Simulation summary

When cubic Ta-Zn compound TaZn2 (space group Fd-3m, No. 227) (element: Zn) is calculated with PBEsol, harmonic, the root-mean-square displacement of Zn along one axis at 298 K by PBEsol is 0.072 Å.